Q: What does r2SCAN meta-GGA give for BaHg2 (Imma)?
A: The volume of the conventional unit cell (Z = 4) is 377.8 Å³.

Q: What does rev-vdW-DF2 give for Mo5Se9Te (Cm)?
A: The volume of the conventional unit cell (30 atoms) is 631.4 Å³.

Q: What does HSE06 hybrid DFT give for La4MgN4Zn (Cmmm)?
A: The volume of the conventional unit cell (20 atoms) is 372.7 Å³.

Task: estimate the OFR2 result for NZr2 (R-3m).
Answer: volume of the conventional unit cell (hexagonal axes, 9 atoms) 145.0 Å³

Q: What does PET-OMat-S (machine-learned potential) give for CeCuHf2N4 (Cmcm)?
A: The volume of the conventional unit cell is 393.9 Å³, the number of formula units Z is 4 and the volume per atom is 12.31 Å³.

Task: estimate the HSE06 hybrid DFT result for In4Bi2SeS (I-4m2).
Answer: volume of the conventional unit cell 434.1 Å³ and number of formula units Z 2

Task: estimate the HSE12 result for bismuth indate (Pnma).
Answer: volume of the conventional unit cell 271.2 Å³ and number of atoms in the cell 20

Q: What does DFT-LDA give for ZnSiN2 (P3m1)?
A: The volume of the conventional unit cell (Z = 1) is 40.60 Å³.

Q: What does PET-OMat-S (machine-learned potential) give for Al3Mo (P4/mmm)?
A: The volume of the conventional unit cell is 63.90 Å³, the number of formula units Z is 1 and the volume per atom is 15.97 Å³.

Q: What does BLYP give for MgRu4Zr (F-43m)?
A: The volume of the conventional unit cell (Z = 4) is 408.0 Å³.

Q: What does DFT (PBEsol) give for AlAs4BGa2 (Pm)?
A: The volume of the conventional unit cell is 162.1 Å³ and the number of formula units Z is 1.

Task: estimate the DFT (PBEsol) result for InTi5 (Cmmm).
Answer: volume of the conventional unit cell (12 atoms) 206.8 Å³

Q: What does r2SCAN meta-GGA give for AuO6Sr2Ta (I4/m)?
A: The volume of the conventional unit cell is 273.6 Å³, the number of formula units Z is 2 and the volume per atom is 13.68 Å³.

Task: estimate the r2SCAN meta-GGA result for CaCd2La (Fm-3m).
Answer: volume of the conventional unit cell (16 atoms) 465.6 Å³

Task: estimate the HSE06 hybrid DFT result for Ag7AuSn (Imm2).
Answer: volume of the conventional unit cell 328.6 Å³ and number of formula units Z 2

Task: estimate the rSCAN result for AsGaNa (C2/m).
Answer: volume of the conventional unit cell 279.3 Å³ and number of atoms in the cell 12